Computed values

MgZrGa (I4/mmm)
functional: r²SCAN
reflectivity at 450 nm: 49 %
reflectivity at 550 nm: 49 %
reflectivity at 633 nm: 48 %
reflectivity at 650 nm: 49 %

TiAsTe (Immm)
functional: r²SCAN
reflectivity at 450 nm: 52 %
reflectivity at 550 nm: 49 %
reflectivity at 633 nm: 50 %
reflectivity at 650 nm: 50 %

Ca3Sn (P63/m)
functional: r²SCAN
reflectivity at 450 nm: 50 %
reflectivity at 550 nm: 54 %
reflectivity at 633 nm: 48 %
reflectivity at 650 nm: 47 %

HfRhSi2 (Cmcm)
functional: r²SCAN
reflectivity at 450 nm: 48 %
reflectivity at 550 nm: 51 %
reflectivity at 633 nm: 52 %
reflectivity at 650 nm: 53 %

MgSi2 (R-3m)
functional: r²SCAN
reflectivity at 450 nm: 43 %
reflectivity at 550 nm: 41 %
reflectivity at 633 nm: 36 %
reflectivity at 650 nm: 36 %

NbVW2 (Immm)
functional: r²SCAN
reflectivity at 450 nm: 55 %
reflectivity at 550 nm: 57 %
reflectivity at 633 nm: 60 %
reflectivity at 650 nm: 61 %

Sn4SbAsSe2 (P2/m)
functional: r2SCAN+rVV10
reflectivity at 450 nm: 68 %
reflectivity at 550 nm: 69 %
reflectivity at 633 nm: 72 %
reflectivity at 650 nm: 73 %

Sr2AlIrO6 (Fm-3m)
functional: r²SCAN
reflectivity at 450 nm: 16 %
reflectivity at 550 nm: 12 %
reflectivity at 633 nm: 8 %
reflectivity at 650 nm: 6 %

Fe3Rh4Ga (P4/mmm)
functional: r²SCAN
reflectivity at 450 nm: 57 %
reflectivity at 550 nm: 55 %
reflectivity at 633 nm: 56 %
reflectivity at 650 nm: 56 %

IrPd2Zn3Ga3 (P-62m)
functional: r²SCAN
reflectivity at 450 nm: 55 %
reflectivity at 550 nm: 59 %
reflectivity at 633 nm: 62 %
reflectivity at 650 nm: 62 %

Sc4ZrPt5 (P4/mmm)
functional: r²SCAN
reflectivity at 450 nm: 17 %
reflectivity at 550 nm: 58 %
reflectivity at 633 nm: 63 %
reflectivity at 650 nm: 65 %

Ti4ZnC2As (P-6m2)
functional: r²SCAN
reflectivity at 450 nm: 45 %
reflectivity at 550 nm: 46 %
reflectivity at 633 nm: 46 %
reflectivity at 650 nm: 46 %

YbCuAl (P-62m)
functional: r²SCAN
reflectivity at 450 nm: 52 %
reflectivity at 550 nm: 54 %
reflectivity at 633 nm: 60 %
reflectivity at 650 nm: 60 %

VMo2 (I4/mmm)
functional: r²SCAN
reflectivity at 450 nm: 59 %
reflectivity at 550 nm: 59 %
reflectivity at 633 nm: 58 %
reflectivity at 650 nm: 59 %

Ti3Cu4 (I4/mmm)
functional: r²SCAN
reflectivity at 450 nm: 48 %
reflectivity at 550 nm: 58 %
reflectivity at 633 nm: 56 %
reflectivity at 650 nm: 56 %